HfP2S8 (C2/m) | r2SCAN+rVV10 | distance to the convex hull 89 meV per atom | atomisation energy per atom 4.06 eV atom⁻¹ | ρ 3.12 g/cm^3 | formation energy with SOC -0.565 eV atom⁻¹
AlPO4 (P2_1) | DFT-r2SCAN | distance to the convex hull 10 meV per atom | atomisation energy per atom 5.91 eV atom⁻¹ | ρ 2.20 g/cm^3; vs expt.: AlPO4 (phase not stated): density = 2.59 g/cm³ (288 to 298 K)
K3LiTh2O6 (C2/m) | DFT-r2SCAN | distance to the convex hull 80 meV per atom | atomisation energy per atom 5.55 eV atom⁻¹ | ρ 5.46 g/cm^3 | formation energy with SOC -2.802 eV atom⁻¹
Al2BiAs (aluminum bismuth arsenide) (I-42d) | r2SCAN+rVV10 | distance to the convex hull 44 meV per atom | atomisation energy per atom 3.53 eV atom⁻¹ | ρ 5.23 g/cm^3 | formation energy with SOC -0.240 eV atom⁻¹
PbZnCoF6 (lead zinc cobalt fluoride) (P-31c) | r2SCAN+U | distance to the convex hull 19 meV per atom | ρ 5.66 g/cm^3 | formation energy with SOC -2.455 eV atom⁻¹
NaSm2CuS4 (sodium samarium copper sulfide) (Cmcm) | DFT-r2SCAN (remark: 4f levels left out) | distance to the convex hull 19 meV per atom | ρ 4.70 g/cm^3